Calculated properties

tetragonal Ga4Te (I4/m, no. 87) was studied in r2SCAN+rVV10, where its cell volume equals 210.0 Å³ and its number of atoms in the cell equals 10.
orthorhombic lithium thiophosphate (Li3PS4) (Pmn21, no. 31) was studied in HSE, where its cell volume equals 315.2 Å³ and its number of atoms in the cell equals 16.
Within DFT-LDA, tetragonal AlCu (P4/mmm, no. 123) is found to have a cell volume (Z = 1) of 25.05 Å³ and a volume per atom of 12.52 Å³.
trigonal Al3As2Sb (P3m1, no. 156) was studied in GGA-PBE, where its cell volume equals 154.5 Å³ and its number of formula units Z equals 1.